First-principles data

With r²SCAN+rVV10, we obtain for cubic silicon (100) on top of hexagonal zinc oxide (10-10), coincidence cell 4 a work of separation per unit area of 1.81 J/m2, a shortest interatomic distance across the interface of 1.72 Å and a dipole potential step across the interface of 0.629 eV. Calculations on PdAgAu2 (P4/mmm, no. 123) with DFT (r2SCAN) yield a stiffness coefficient c11 of 173 GPa, a stiffness coefficient c12 of 129 GPa, a stiffness coefficient c13 of 137 GPa, a stiffness coefficient c33 of 173 GPa, a stiffness coefficient c44 of 49.8 GPa and a stiffness coefficient c66 of 40.2 GPa. With DFT (r2SCAN), we obtain for Rh5GaAl2 (Pbam, no. 55) a calculated band gap of 0.0 eV. With r²SCAN+D3, we obtain for amorphous Sb10Si9Te81 (remark: a learned potential made the glass) a ΔE_form of 0.057 eV atom⁻¹. With PET-MAD-S 1.6+D3(BJ) (machine-learned potential), we obtain for C6H2F4O2 (P21/c) (+1% biaxial strain in the (010) plane) a mean atomic volume of 11 Å3/atom. Calculations on Li2HfP2 (P-3m1, no. 164) with r²SCAN+rVV10 yield a G of 57 GPa and an elastic modulus (E) of 135 GPa. Calculations on Sr3Ag4Au4 (Immm, no. 71) with DFT (r2SCAN) yield a mean atomic volume of 25 Å3/atom. Calculations on CrIrAl5 (P4/mmm, no. 123) with DFT (r2SCAN) yield a site-projected magnetic moment of Cr of 3.26 μB and a site-projected magnetic moment of Ir of 0.06 μB.